DFT results

Calculations on SrIr2B2 (Fddd) with r2SCAN, for the best-conducting or the mean polarisation yield a lowest plasmon energy for the electric field along the most conductive direction or averaged over directions of 15.57 eV. With r2SCAN, for the best-conducting or the mean polarisation, we obtain for SrNi2Si2 (I4/mmm) a lowest plasmon energy for the electric field along the most conductive direction or averaged over directions of 15.16 eV.